U2KP3O14 [#60] | DFT-r2SCAN | unit cell volume: 1254 Å³ | number of atoms in the cell: 80